| compound | symmetry | theory | result |
|---|---|---|---|
| Ca2Ni5Zn5 | P-3m1 | DFT-PBEsol | conventional cell volume 175.9 Å³; number of atoms in the cell 12 |
| PbZrO3 | Amm2 | DFT-PBE | conventional cell volume (Z = 2) 150.1 Å³ |
| tungsten difluoride dioxide | #160 | r2SCAN+rVV10 | conventional cell volume (hexagonal axes, Z = 9) 720.0 Å³; volume per atom 16.00 Å³ |
| GaI3O9 | #173 | CHGNet 0.3.0 (machine-learned potential) | conventional cell volume 387.4 Å³; number of atoms in the cell 26; volume per atom 14.90 Å³ |
| VN | Fm-3m | DFT-PBE | conventional cell volume 69.84 Å³; number of formula units Z 4; volume per atom 8.730 Å³ |
| gamma-indium sulfide | #164 | DFT (LDA) | conventional cell volume 108.6 Å³; number of atoms in the cell 5 |
| AlC2N2Nb3 | #156 | DFT-PBEsol | conventional cell volume (8 atoms) 102.3 Å³ |
| In5NiY | #123 | DFT (r2SCAN) | conventional cell volume 156.4 Å³; number of formula units Z 1 |